* UTi2O6 (space group C2/m): PBEsol+U+SOC net magnetic moment μ 0.18 μB per atom
* SrAl4O7 (space group C2/c), interstitial H, in the growth that favours it most: r²SCAN with HSE06 band edges defect formation energy at mid-gap 1.11 eV